Computed values

K2TeS2 (space group Imm2) / r2SCAN+rVV10 (remark: without LO-TO splitting) / highest zone-center phonon frequency 290 cm-1
CuAu-type LiBi / DFT (PBEsol) (remark: without LO-TO splitting) / highest zone-center phonon frequency 269 cm-1